According to r²SCAN, a dilute solid solution of ruthenium in CoCu₂Al₇ (space group P4/mnc, tetragonal) (remark: it replaces Co) has a dissolution energy at saturation of 0.06 eV and a solute relaxation volume of 7.8 Å³ per solute atom. At the r²SCAN level, a dilute solid solution of iridium in Ni₃PdSi₄ (space group P2₁/m, monoclinic) (remark: it replaces Pd) shows a dissolution energy at saturation of -0.18 eV and a solute relaxation volume of -1.0 Å³ per solute atom.